First-principles data

Formula; Space group; Theory; Average on-site force constant of Mg [N/m]; Average on-site force constant of C [N/m]; Average on-site force constant of N [N/m]
magnesium cyanamide; #194; r2SCAN; 134; 916; 526